Computed values

r2SCAN run on Ca10AlTi8NbSi10O50 [P-1, No. 2] finished: total spin moment = 0.00 μB/formula unit